DFT results

PBEsol+DMFT predicts that Co4 Ni1 Pd1 Y6 [#139] (-2.4% uniaxial strain along [100]) has a linear specific heat coefficient γ of 49.62 mJ/(mol K²).